Formula  Space group  Case  Theory  Result
ZnInTiF6  C2/c  -  r2SCAN+U  mean Bader basin volume (Zn) 8.8 Å³; mean Bader basin volume (In) 30.8 Å³; mean Bader basin volume (Ti) 8.3 Å³; mean Bader basin volume (F) 16.1 Å³
B3 Mo1 V1  Cmcm  -  r²SCAN  volume 9 Å³/atom
H6 N4 O4 Pd1  P-1  -  r2SCAN+rVV10  mean electron mass 1.90 m_e
As2O5  P41212  Ge on As's site, site 4a at 0.1 0.1 0  r2SCAN with HSE06 band edges  unpaired electrons (charge +1) 0.00; unpaired electrons (charge 0) 1; unpaired electrons (charge -1) 0.00
Ge1 Se1  R-3m  +3.6% shear strain between [1-100] and [11-20]  vdW-DF3-opt2  lowest optical phonon at the zone centre (negative if imaginary) 58.36 cm⁻¹
Bi8 Cs10 Cu4 S19  R3m  -  r2SCANh  calculated band gap 1.9 eV
Ba2 Bi2 Ge1  P21/c  -  r2SCAN+rVV10  mean Bader basin volume (Ba) 30.5 Å³; mean Bader basin volume (Ge) 27.7 Å³; mean Bader basin volume (Bi) 50.2 Å³
Al2 Ca1 Pt7 Sr2  R-3m  -  r²SCAN  resistivity times mean free path along worst axis 29.6 ×10⁻¹⁶ Ω m²